We ran r2SCAN+rVV10 on C5H9N2O4P in P21 and found that its C 2p orbital occupancy per atom is 2.8, its mean energy of the filled carbon 2p states measured from the valence band edge is -5.31 eV, its H 1s orbital occupancy per atom is 0.6, its mean energy of the filled hydrogen 1s states measured from the valence band edge is -7.00 eV, its P 3p orbital occupancy per atom is 1.1 and its mean energy of the filled phosphorus 3p states measured from the valence band edge is -5.79 eV. When monoclinic Ag2GeIn2S6 in Cc is calculated with DFT (r2SCAN), the vibrational free energy at 50 K is 33 meV/atom, the vibrational free energy at 100 K is 28 meV/atom, the vibrational free energy at 200 K is 6 meV/atom, the vibrational free energy at 298 K is -26 meV/atom, the vibrational free energy at 600 K is -167 meV/atom and the vibrational free energy at 1000 K is -413 meV/atom. We ran DFT (r2SCAN) on NaMn6N9 in P-62m and found that its mass density is 3.98 g/cm³, its energy relative to competing phases is 374 meV/atom, its E_coh is 4.07 eV per atom and its DOS at E_F is 0.38 per eV per atom. We ran r2SCAN+SOC on the (1 0 0) face of tetragonal AlCu2Pt in I-4m2 (5.6-Å-thick slab) (remark: doubtful) and found that its density of electronic states g(E) within roughly 0.2 eV on either side of the Fermi level is 0.315 states/eV per atom. We ran r2SCAN+rVV10 on orthorhombic Ba3PdSb2 in Pnma and found that its Sb 5p orbital occupancy per atom is 4.7 and its mean energy of the filled antimony 5p states measured from the valence band edge is -1.67 eV. We ran hybrid DFT (HSE06) on monoclinic Br4TiZr in Cm and found that its maximum absolute site-projected moment within Ti spheres is 1.39 Bohr magnetons. We ran DFT (r2SCAN) on monoclinic CLa2Ru2Sn2 in C2/m and found that its rigidity modulus is 41.5 GPa, its modulus of elasticity is 108 GPa, its Poisson's coefficient ν is 0.30, its mass density is 7.80 g/cm³, its B is 86.9 GPa and its universal anisotropy is 0.61. When Fe5Pt4Ni in P4/mmm (-1.5% uniaxial strain along [001]) is calculated with hybrid DFT (HSE06), the magnetization M is 1.9 μB per atom. We ran DFT (r2SCAN) on orthorhombic CuGd2RbS4 in Cmcm and found that its vibrational free energy at 50 K is 30 meV/atom, its vibrational free energy at 100 K is 26 meV/atom, its vibrational free energy at 200 K is 6 meV/atom, its vibrational free energy at 298 K is -25 meV/atom, its vibrational free energy at 600 K is -163 meV/atom and its vibrational free energy at 1000 K is -406 meV/atom. We ran PET-OMAD-S (machine-learned potential) on rhombohedral AlAs7In6 in R3m and found that its bulk modulus K is 55 GPa. When rhombohedral Cl6CsIn2La in R3 is calculated with DFT-PBEsol, the bulk modulus K is 12 GPa. We ran DFT (r2SCAN) on tetragonal Co2NiRh in I4/mmm and found that its shortest Co–Ni distance is 2.55 Å and its shortest Co–Rh distance is 2.55 Å. We ran r2SCAN+rVV10 on orthorhombic Ge2ON2 (100) grown on orthorhombic Li2PdO2 (011) and found that its W_sep is 1.13 J/m^2, its shortest interfacial contact distance is 1.83 Å and its interface dipole barrier is 4.36 eV. When Hf6NiIr5 in Immm is calculated with DFT (r2SCAN), the DOS at the Fermi level (SOC included) is 0.56 per eV per atom and the cohesive energy with SOC is 6.94 eV per atom. When L10 AuCu in P4/mmm (uniaxial [001] strain of -1.6%) is calculated with DFT (r2SCAN), the density of electronic states g(E) within roughly 0.2 eV on either side of the Fermi level is 0.287 states/eV per atom. We ran r2SCAN+rVV10 on monoclinic AsInTe3 in P21/m and found that its In 5s orbital occupancy per atom is 1.1, its occupied In 5s band center relative to the Fermi level is -5.72 eV, its In 5p orbital occupancy per atom is 1.8, its occupied In 5p band center relative to the Fermi level is -4.81 eV, its As 4s orbital occupancy per atom is 1.9 and its occupied As 4s band center relative to the Fermi level is -10.57 eV. When tetragonal AgNiSr in I4/mmm is calculated with DFT (r2SCAN), the mass density is 6.06 g/cm³, the energy relative to competing phases is 251 meV/atom, the E_coh is 3.05 eV per atom and the DOS at E_F is 0.63 per eV per atom. We ran hybrid DFT (HSE06) on monoclinic AsRuSe in P21 (+2% biaxial strain parallel to (001)) and found that its maximum first-shell bond length around selenium is 2.599 Å and its strain component in the direction normal to (001) is -0.931 %. When tetragonal Cu2Ni5Ta in I4/mmm is calculated with DFT (r2SCAN), the magnetization M is 0.0 μB per atom. When Ca3Pt3Al8 in C2/m is calculated with DFT (r2SCAN), the ρλ along the worst axis is 54.2 ×10⁻¹⁶ Ω m². When a neutral vacancy on the Lu sublattice in rhombohedral Cl18LuNb6 in R-3 (Lu-rich conditions) is calculated with r2SCAN+rVV10, the unrelaxed E_form is 9.58 eV and the Δμ_tot is -3 Bohr magnetons. When the (2 0 -1) face of monoclinic cobalt metavanadate (O-terminated, with V beneath, from the bulk band edges) is calculated with r2SCAN+U, the surface IP is 8.7 eV. When monoclinic Br4KOOs in C2/m (uniaxial [001] strain of -2.4%) is calculated with rev-vdW-DF2, the density of electronic states g(E) within roughly 0.2 eV on either side of the Fermi level is 0.926 states/eV per atom. When a S-for-N substitution in rhombohedral CN2OSr2 in R-3m (defect formation energy minimized over growth conditions) is calculated with r2SCAN with HSE06 band edges (remark: further charges may be stable), the defect formation energy at mid-gap is 4.02 eV.